Computed values

non-crystalline HfO2-Sc2O3 (29 mol% Sc2O3, balance HfO2) was studied in r²SCAN+rVV10 (remark: a learned potential made the glass), where its harmonic heat capacity at 500 K equals 0.421 J g⁻¹ K⁻¹ and its harmonic heat capacity at 600 K equals 0.435 J g⁻¹ K⁻¹.

non-crystalline In0.95Al0.05O1.5 was studied in r²SCAN+rVV10 (remark: a learned potential made the glass), where its harmonic heat capacity at 100 K equals 0.167 J g⁻¹ K⁻¹, its harmonic heat capacity at 150 K equals 0.241 J g⁻¹ K⁻¹, its harmonic heat capacity at 200 K equals 0.297 J g⁻¹ K⁻¹, its harmonic heat capacity at 250 K equals 0.338 J g⁻¹ K⁻¹, its harmonic heat capacity at 300 K equals 0.367 J g⁻¹ K⁻¹ and its harmonic heat capacity at 400 K equals 0.403 J g⁻¹ K⁻¹.

Within r²SCAN+rVV10, non-crystalline Si0.62B0.3C0.08 (mass density 2.505 g cm⁻³) (remark: a learned potential made the glass) is found to have a harmonic heat capacity at 100 K of 0.281 J g⁻¹ K⁻¹, a harmonic heat capacity at 150 K of 0.468 J g⁻¹ K⁻¹, a harmonic heat capacity at 200 K of 0.619 J g⁻¹ K⁻¹, a harmonic heat capacity at 250 K of 0.733 J g⁻¹ K⁻¹, a harmonic heat capacity at 300 K of 0.819 J g⁻¹ K⁻¹ and a harmonic heat capacity at 400 K of 0.933 J g⁻¹ K⁻¹.

non-crystalline As6Ge30Te64 was studied in r²SCAN+rVV10 (remark: a learned potential made the glass), where its harmonic heat capacity at 500 K equals 0.228 J g⁻¹ K⁻¹ and its harmonic heat capacity at 600 K equals 0.229 J g⁻¹ K⁻¹.

Within r²SCAN+rVV10, non-crystalline Si0.62Mg0.17Y0.11Al0.1OxNy (N/(N+O) = 0.56) (remark: a learned potential made the glass) is found to have a harmonic heat capacity at 100 K of 0.207 J g⁻¹ K⁻¹, a harmonic heat capacity at 150 K of 0.350 J g⁻¹ K⁻¹, a harmonic heat capacity at 200 K of 0.476 J g⁻¹ K⁻¹, a harmonic heat capacity at 250 K of 0.581 J g⁻¹ K⁻¹, a harmonic heat capacity at 300 K of 0.667 J g⁻¹ K⁻¹ and a harmonic heat capacity at 400 K of 0.793 J g⁻¹ K⁻¹.

non-crystalline TiO2-WO3-SiO2-Nb2O5 (23.4 mol% WO3, 16 mol% SiO2 and 6.4 mol% Nb2O5, balance TiO2) was studied in r²SCAN+rVV10 (remark: a learned potential made the glass), where its harmonic heat capacity at 100 K equals 0.197 J g⁻¹ K⁻¹, its harmonic heat capacity at 150 K equals 0.302 J g⁻¹ K⁻¹, its harmonic heat capacity at 200 K equals 0.384 J g⁻¹ K⁻¹, its harmonic heat capacity at 250 K equals 0.448 J g⁻¹ K⁻¹, its harmonic heat capacity at 300 K equals 0.497 J g⁻¹ K⁻¹ and its harmonic heat capacity at 400 K equals 0.563 J g⁻¹ K⁻¹.

non-crystalline ZrO2-Ta2O5-HfO2 (22 mol% HfO2 and 15.6 mol% Ta2O5, balance ZrO2) was studied in r²SCAN+rVV10 (remark: a learned potential made the glass), where its harmonic heat capacity at 100 K equals 0.141 J g⁻¹ K⁻¹, its harmonic heat capacity at 150 K equals 0.217 J g⁻¹ K⁻¹, its harmonic heat capacity at 200 K equals 0.277 J g⁻¹ K⁻¹, its harmonic heat capacity at 250 K equals 0.321 J g⁻¹ K⁻¹, its harmonic heat capacity at 300 K equals 0.354 J g⁻¹ K⁻¹ and its harmonic heat capacity at 400 K equals 0.395 J g⁻¹ K⁻¹.

non-crystalline Ga0.94Hf0.06O1.53 was studied in r²SCAN+rVV10 (remark: a learned potential made the glass), where its harmonic heat capacity at 500 K equals 0.554 J g⁻¹ K⁻¹ and its harmonic heat capacity at 600 K equals 0.574 J g⁻¹ K⁻¹.

non-crystalline Si0.69Mg0.23B0.08OxNy (N/(N+O) = 0.05) was studied in r²SCAN+rVV10 (remark: a learned potential made the glass), where its harmonic heat capacity at 500 K equals 1.01 J g⁻¹ K⁻¹ and its harmonic heat capacity at 600 K equals 1.07 J g⁻¹ K⁻¹.

Within r²SCAN+rVV10, amorphous La61Al39 oxynitride with 15% N (remark: a learned potential made the glass) is found to have a harmonic heat capacity at 500 K of 0.458 J g⁻¹ K⁻¹ and a harmonic heat capacity at 600 K of 0.473 J g⁻¹ K⁻¹.

non-crystalline ZnO-Ga2O3-SnO2 (26.2 mol% SnO2 and 19 mol% Ga2O3, balance ZnO) was studied in r²SCAN+rVV10 (remark: a learned potential made the glass), where its harmonic heat capacity at 500 K equals 0.532 J g⁻¹ K⁻¹ and its harmonic heat capacity at 600 K equals 0.548 J g⁻¹ K⁻¹.

Within r²SCAN+rVV10, amorphous Hf90Al5Si5 oxynitride with 50% N (remark: a learned potential made the glass) is found to have a harmonic heat capacity at 500 K of 0.304 J g⁻¹ K⁻¹ and a harmonic heat capacity at 600 K of 0.315 J g⁻¹ K⁻¹.

Within r²SCAN+rVV10, non-crystalline Zr0.83W0.17O2.17 (remark: a learned potential made the glass) is found to have a harmonic heat capacity at 100 K of 0.167 J g⁻¹ K⁻¹, a harmonic heat capacity at 150 K of 0.258 J g⁻¹ K⁻¹, a harmonic heat capacity at 200 K of 0.329 J g⁻¹ K⁻¹, a harmonic heat capacity at 250 K of 0.381 J g⁻¹ K⁻¹, a harmonic heat capacity at 300 K of 0.419 J g⁻¹ K⁻¹ and a harmonic heat capacity at 400 K of 0.468 J g⁻¹ K⁻¹.

Within r²SCAN+rVV10, non-crystalline Ga0.95Mg0.05O1.475 (remark: a learned potential made the glass) is found to have a harmonic heat capacity at 100 K of 0.204 J g⁻¹ K⁻¹, a harmonic heat capacity at 150 K of 0.308 J g⁻¹ K⁻¹, a harmonic heat capacity at 200 K of 0.390 J g⁻¹ K⁻¹, a harmonic heat capacity at 250 K of 0.453 J g⁻¹ K⁻¹, a harmonic heat capacity at 300 K of 0.501 J g⁻¹ K⁻¹ and a harmonic heat capacity at 400 K of 0.563 J g⁻¹ K⁻¹.

non-crystalline Ge28Te72 was studied in r²SCAN+rVV10 (remark: a learned potential made the glass), where its harmonic heat capacity at 100 K equals 0.178 J g⁻¹ K⁻¹, its harmonic heat capacity at 150 K equals 0.200 J g⁻¹ K⁻¹, its harmonic heat capacity at 200 K equals 0.209 J g⁻¹ K⁻¹, its harmonic heat capacity at 250 K equals 0.213 J g⁻¹ K⁻¹, its harmonic heat capacity at 300 K equals 0.216 J g⁻¹ K⁻¹ and its harmonic heat capacity at 400 K equals 0.219 J g⁻¹ K⁻¹.

non-crystalline TiO2-Ta2O5 (26.6 mol% Ta2O5, balance TiO2) was studied in r²SCAN+rVV10 (remark: a learned potential made the glass), where its harmonic heat capacity at 500 K equals 0.505 J g⁻¹ K⁻¹ and its harmonic heat capacity at 600 K equals 0.525 J g⁻¹ K⁻¹.